Simulation summary

Crystal	Space group	Functional	Result
Y2Te3	No. 70	r2SCAN+rVV10	S_vib(50 K) 34.5 J/(mol K); S_vib(100 K) 90.5 J/(mol K); S_vib(200 K) 167.0 J/(mol K); S_vib(298 K) 214.5 J/(mol K); S_vib(600 K) 300.5 J/(mol K); S_vib(1000 K) 364.0 J/(mol K)
CuCrZrS4	No. 8	r2SCAN	S_vib(50 K) 18.2 J/(mol K); S_vib(100 K) 59.5 J/(mol K); S_vib(200 K) 140.0 J/(mol K); S_vib(298 K) 199.5 J/(mol K); S_vib(600 K) 315.0 J/(mol K); S_vib(1000 K) 403.2 J/(mol K)
LaScIn6	No. 123	r2SCAN	hull distance 7 meV per atom; cohesive energy per atom 3.28 eV per atom; electronic DOS g(EF) 0.52 per eV per atom; γ_bare 9.76 mJ/(mol K²); crystal density 7.28 g/cm3
VIr	No. 221	PBEsol+DMFT	Sommerfeld coefficient 22.30 mJ/(mol K²)